Mo3TaSe6Te2 (space group No. 8), -2% strain applied along the [100] axis | PBEsol+DMFT | Sommerfeld constant: 12.06 mJ/(mol K²)
In5La4Ba (space group No. 123) | r²SCAN | hull distance: 32 meV per atom | cohesive energy: 3.59 eV per atom | DOS at the Fermi level: 0.55 per eV per atom | γ_bare: 13.1 mJ/(mol K²) | crystallographic density Dx: 6.49 g cm⁻³
D019 Co3W (space group No. 194) | PBEsol+DMFT | Sommerfeld constant: 16.336 mJ/(mol K²)
IrRu5Hf6 (space group No. 71) | r²SCAN | hull distance: 16 meV per atom | cohesive energy: 7.28 eV per atom | DOS at the Fermi level: 0.36 per eV per atom | γ_bare: 10.2 mJ/(mol K²) | crystallographic density Dx: 14.47 g cm⁻³ | formation enthalpy with spin-orbit coupling: -0.890 eV per atom
NiTaHf (space group No. 127) | r2SCAN, quasi-harmonic to first order, at constant pressure, with the electrons' part, if any | r2SCAN-calculated heat capacity Cp at 300 K: 74.7 J/(mol K)
Cu2Pd3Y3 (space group No. 63) | r²SCAN | hull distance: 50 meV per atom | cohesive energy: 4.71 eV per atom | DOS at the Fermi level: 0.52 per eV per atom | γ_bare: 9.92 mJ/(mol K²) | crystallographic density Dx: 7.55 g cm⁻³
MgZn3S4 (space group I-42m) | r²SCAN | phonon contribution to the entropy (T = 50 K): 21.6 J/(mol K) | phonon contribution to the entropy (T = 100 K): 68.8 J/(mol K) | phonon contribution to the entropy (T = 200 K): 158.4 J/(mol K) | phonon contribution to the entropy (T = 298 K): 225.6 J/(mol K) | phonon contribution to the entropy (T = 600 K): 357.6 J/(mol K) | phonon contribution to the entropy (T = 1000 K): 457.6 J/(mol K)
ZnPa2Si3 (space group No. 187) | r²SCAN | hull distance: 0.0 meV per atom | cohesive energy: 5.18 eV per atom | DOS at the Fermi level: 1.00 per eV per atom | γ_bare: 14.10 mJ/(mol K²) | crystallographic density Dx: 8.96 g cm⁻³ | formation enthalpy with spin-orbit coupling: -0.499 eV per atom
Rh3Ni3Mn2 (space group No. 47) | r²SCAN | hull distance: 37 meV per atom | cohesive energy: 4.77 eV per atom | DOS at the Fermi level: 0.85 per eV per atom | γ_bare: 16.08 mJ/(mol K²) | crystallographic density Dx: 9.82 g cm⁻³
AuPd2Sr (space group No. 166) | r²SCAN | hull distance: 0.0 meV per atom | cohesive energy: 4.00 eV per atom | DOS at the Fermi level: 0.29 per eV per atom | γ_bare: 2.68 mJ/(mol K²) | crystallographic density Dx: 10.24 g cm⁻³ | formation enthalpy with spin-orbit coupling: -0.641 eV per atom
La2Au2Ga3 (space group C2/m) | r²SCAN | hull distance: 116 meV per atom | cohesive energy: 4.04 eV per atom | DOS at the Fermi level: 0.58 per eV per atom | γ_bare: 9.52 mJ/(mol K²) | crystallographic density Dx: 9.43 g cm⁻³ | formation enthalpy with spin-orbit coupling: -0.742 eV per atom
PuPaSe4 (space group No. 123) | r2SCAN+rVV10 | cohesive energy: 5.23 eV per atom | DOS at the Fermi level: 0.11 per eV per atom | γ_bare: 1.56 mJ/(mol K²) | crystallographic density Dx: 8.33 g cm⁻³ | formation enthalpy with spin-orbit coupling: -1.659 eV per atom
Mn2Ba3S7 (space group No. 139) | r²SCAN | phonon contribution to the entropy (T = 50 K): 55 J/(mol K) | phonon contribution to the entropy (T = 100 K): 164 J/(mol K) | phonon contribution to the entropy (T = 200 K): 332 J/(mol K) | phonon contribution to the entropy (T = 298 K): 443 J/(mol K) | phonon contribution to the entropy (T = 600 K): 647 J/(mol K) | phonon contribution to the entropy (T = 1000 K): 799 J/(mol K)
RhV (space group No. 65) | r²SCAN | phonon contribution to the entropy (T = 50 K): 3.0 J/(mol K) | phonon contribution to the entropy (T = 100 K): 15.2 J/(mol K) | phonon contribution to the entropy (T = 200 K): 39.8 J/(mol K) | phonon contribution to the entropy (T = 298 K): 57.6 J/(mol K) | phonon contribution to the entropy (T = 600 K): 91.0 J/(mol K) | phonon contribution to the entropy (T = 1000 K): 116.2 J/(mol K)
LaZn2GeN (space group Cmcm) | r²SCAN | hull distance: 29 meV per atom | cohesive energy: 3.75 eV per atom | DOS at the Fermi level: 0.14 per eV per atom | γ_bare: 1.60 mJ/(mol K²) | crystallographic density Dx: 7.03 g cm⁻³
OsTeSe (space group P213), element: Te | PBEsol, harmonic | top-to-bottom frequency ratio of the lowest-lying gap in the PBEsol phonon spectrum (1 when there is no gap): 1.12 | E_ZPE from PBEsol phonons: 32.9 meV per atom | S_vib (298 K, PBEsol): 93.3 J/(mol K) | phonon band centre of the Te sublattice (DFT-PBEsol): 171 cm^-1 | average force constant of the Te atoms from DFT-PBEsol: 239 N/m | DFT-PBEsol per-axis ⟨u²⟩^(1/2) of Te at T = 0 K: 0.0296 angstrom
MoAu (space group Pmmn) | PBEsol+DMFT | Sommerfeld constant: 3.394 mJ/(mol K²)
ordered Al0.5Ga0.5N (space group No. 26) | r²SCAN | frequency of the lowest Γ-point optical mode (negative values denote imaginary frequencies): 136.7 cm^-1 | orientation-averaged linear thermal expansion coefficient αL(300 K): 3.197 10⁻⁶/K | Grüneisen constant γ at 300 K: 0.797 | constant-pressure heat capacity (Cp) at 300 K: 32.46 J/(mol K) | entropy at 298.15 K: 25.70 J/(mol K)
Zn4Ni5Mn (space group No. 123) | r²SCAN | hull distance: 16 meV per atom | cohesive energy: 3.49 eV per atom | DOS at the Fermi level: 0.37 per eV per atom | γ_bare: 8.8 mJ/(mol K²) | crystallographic density Dx: 8.63 g cm⁻³
C49 zirconium disilicide (ZrSi2), temperature: melting, phases: both | ab initio molecular dynamics (r2SCAN, at a learned potential's melting point) | melting enthalpy ΔHm from first-principles molecular dynamics: 116.4 kJ/mol | volume expansion on melting ΔV/Vs: 8.0 % | density ρ in the molten state at the predicted melting temperature (ab initio MD): 4.21 g cm⁻³ | liquid-phase diffusion constant ⟨D⟩ averaged over all atoms at the computed melting point, from DFT-MD: 4.1 10⁻⁵ cm²/s | AIMD density of states at the Fermi level of the liquid at the calculated melting point: 0.55 per eV and atom | AIMD crystal volume at the calculated melting temperature: 17.95 Å^3/atom
Be3Mo (space group No. 221) | r2SCAN, harmonic, at constant volume | Cv (r2SCAN, harmonic, T = 298 K): 69.6 J/(mol K)
MgMnC2O6 (space group No. 148) | r2SCAN+U | phonon contribution to the entropy (T = 50 K): 5 J/(mol K) | phonon contribution to the entropy (T = 100 K): 30 J/(mol K) | phonon contribution to the entropy (T = 200 K): 92 J/(mol K) | phonon contribution to the entropy (T = 298 K): 147 J/(mol K) | phonon contribution to the entropy (T = 600 K): 273 J/(mol K) | phonon contribution to the entropy (T = 1000 K): 384 J/(mol K)
NiLa2Sb (space group No. 38) | PBEsol+DMFT | Sommerfeld constant: 12.560 mJ/(mol K²)
layered perovskite Ta2SrLi2O7 (space group No. 63) | r²SCAN | constant-volume heat capacity at 50 K: 35 J/(mol K) | constant-volume heat capacity at 100 K: 98 J/(mol K) | constant-volume heat capacity at 200 K: 188 J/(mol K) | constant-volume heat capacity at 298 K: 233 J/(mol K) | constant-volume heat capacity at 600 K: 278 J/(mol K) | constant-volume heat capacity at 1000 K: 292 J/(mol K)